Mg4Ag3Ga in P4/mmm, no. 123 | r2SCAN+rVV10 | conventional cell volume 143.3 Å³ | number of atoms in the cell 8
CuGeAl2Se5 in P3m1, no. 156 | rev-vdW-DF2 | unit-cell volume 184.6 Å³ | number of atoms in the cell 9
Sn3SSe2 in Immm, no. 71 | PET-OMAD-S (machine-learned potential) | unit cell volume 304.7 Å³ | number of formula units Z 2
W2B in I4/mcm, no. 140 | DFT-r2SCAN | conventional cell volume 147.0 Å³ | number of formula units Z 4
Ti3C in Pnma, no. 62 | DFT-r2SCAN | unit cell volume (Z = 4) 213.6 Å³ | volume per atom 13.35 Å³
InBNAs in P-6m2, no. 187 | PBE+D3(BJ) | unit-cell volume 72.65 Å³ | number of atoms in the cell 4 | volume per atom 18.16 Å³
Li2CuFeRh4O9 in Cm, no. 8 | r2SCAN+U | cell volume 726.2 Å³ | number of formula units Z 4
BiCuOS in C2221, no. 20 | DFT-r2SCAN | unit cell volume 614.1 Å³ | number of atoms in the cell 32
Sc3AuC in P-6, no. 174 | DFT-r2SCAN | unit cell volume 174.1 Å³ | number of atoms in the cell 10
HfSi4C3Ge2 in I-4m2, no. 119 | PET-OMat-S (machine-learned potential) | unit cell volume (20 atoms) 308.3 Å³ | volume per atom 15.42 Å³
Sn5Ge5Si6 in Cm | PET-OMat-S (machine-learned potential) | cell volume 832.2 Å³ | number of formula units Z 2 | volume per atom 26.01 Å³
LiCr4Co3O12 in Im-3, no. 204 | PBE+U | volume of the unit cell (40 atoms) 396.0 Å³ | volume per atom 9.900 Å³
Mg2GeSiN4 in I-4 | DFT-r2SCAN | cell volume V 177.9 Å³ | number of atoms in the cell 16
Rb2KVCl5 in P4/mmm, no. 123 | r2SCAN+rVV10 | unit-cell volume 262.2 Å³ | number of formula units Z 1 | volume per atom 29.13 Å³
LaY3Ag2 in P4/mmm, no. 123 | DFT-r2SCAN | cell volume V (Z = 1) 166.9 Å³ | volume per atom 27.82 Å³
HfNbSnC in P-3m1 | HISS | unit cell volume (Z = 2) 130.6 Å³